Computed values

According to DFT (r2SCAN), RuLi<sub>2</sub>Si<sub>3</sub> [R3m] has a unit-cell volume (hexagonal axes, Z = 3) of 257.4 Å³.
At the MACE-MPA-0 (machine-learned potential) level, Bi<sub>2</sub>ZnGeO<sub>6</sub> [R3] shows a cell volume (hexagonal axes) of 385.1 Å³, a number of formula units Z of 3 and a volume per atom of 12.84 Å³.
According to DFT-PBE, La2Ti2O7 [P21] has a cell volume (Z = 4) of 572.4 Å³.
According to r2SCANh, orthorhombic WBi<sub>2</sub>O<sub>6</sub> [Pca2<sub>1</sub>] has a unit cell volume (36 atoms) of 497.5 Å³.
According to SCAN+rVV10, Sr<sub>2</sub>As [I4/mmm] has a unit cell volume of 388.7 Å³, a number of formula units Z of 4 and a volume per atom of 32.39 Å³.
At the DFT (LDA) level, CdPd<sub>2</sub>Sc [Fm-3m] shows a volume of the conventional unit cell of 260.4 Å³ and a number of atoms in the cell of 16.
According to r2SCAN+U, Co<sub>2</sub>SrGeO<sub>6</sub> [I4mm] has a unit cell volume (Z = 2) of 260.0 Å³.
According to PBE+D3(BJ), monoclinic InSe has a conventional cell volume (Z = 4) of 205.8 Å³.
At the r2SCAN+U level, Cu<sub>2</sub>CaO<sub>2</sub> [P4<sub>1</sub>2<sub>1</sub>2] shows a volume of the conventional unit cell (Z = 4) of 274.6 Å³.
According to PET-OMAD-S (machine-learned potential), Mo<sub>2</sub>W [Fmmm] has a conventional cell volume (Z = 4) of 185.6 Å³ and a volume per atom of 15.47 Å³.
According to DFT-PBE, TaMoN2 [P-3m1] has a unit cell volume of 41.69 Å³, a number of formula units Z of 1 and a volume per atom of 10.42 Å³.
According to PET-OMat-S (machine-learned potential), Au [P6/mmm] has a unit cell volume of 19.34 Å³ and a number of atoms in the cell of 1.
At the SevenNet-l3i5 (machine-learned potential) level, AlNO<sub>4</sub> [I-4] shows a unit cell volume (Z = 2) of 137.8 Å³ and a volume per atom of 11.48 Å³.
According to DFT-PBEsol, Mo<sub>2</sub>YKO<sub>6</sub> [P4/mmm] has a unit cell volume of 120.2 Å³, a number of formula units Z of 1 and a volume per atom of 12.02 Å³.
At the DFT (r2SCAN) level, NbMg<sub>2</sub>Na<sub>3</sub>O<sub>6</sub> [Fddd] shows a conventional cell volume (Z = 8) of 1034 Å³.
According to MACE-MPA-0 (machine-learned potential), Co<sub>8</sub>Ir<sub>4</sub>AlTaTi<sub>2</sub> [Fmm2] has a volume of the unit cell of 818.6 Å³ and a number of atoms in the cell of 64.
At the DFT (r2SCAN) level, Ni<sub>2</sub>Pd<sub>3</sub>CoSi<sub>3</sub> [I-4m2] shows a unit-cell volume of 255.8 Å³ and a number of atoms in the cell of 18.
At the DFT-PBE level, FePb2TaSe6 [Fm-3m] shows a unit-cell volume of 1014 Å³, a number of atoms in the cell of 40 and a volume per atom of 25.34 Å³.
At the r2SCAN+D3(BJ) level, TiGaBr6 [R-3] shows a unit cell volume (hexagonal axes, 24 atoms) of 628.0 Å³.
At the r2SCAN+D3(BJ) level, Sn<sub>2</sub>S<sub>3</sub>Se [P-1] shows a cell volume of 290.1 Å³ and a number of atoms in the cell of 12.
At the DFT-PBEsol level, In<sub>4</sub>Te [P-42<sub>1</sub>c] shows a unit cell volume (Z = 2) of 273.1 Å³ and a volume per atom of 27.31 Å³.
At the r2SCAN+rVV10 level, CuRu<sub>3</sub>V<sub>2</sub> [P4/mmm] shows a volume of the conventional unit cell (Z = 1) of 78.35 Å³.
According to GFN1-xTB (tight binding), InGaP2 [P3m1] has a volume of the conventional unit cell of 96.47 Å³ and a number of atoms in the cell of 4.
According to BLYP, CuNiRhSc [F-43m] has a unit cell volume (16 atoms) of 237.2 Å³.